SnBi₂Se₄ (R3̄m, no. 166)
functional: r²SCAN+rVV10
energy barrier for interlayer sliding: 2.63 meV Å⁻²

SrIF (R-3m)
functional: vdW-DF-cx
energy barrier for interlayer sliding: 0.95 meV Å⁻²
barrier height for layer gliding (at the higher-barrier gap where there are two): 0.95 meV Å⁻²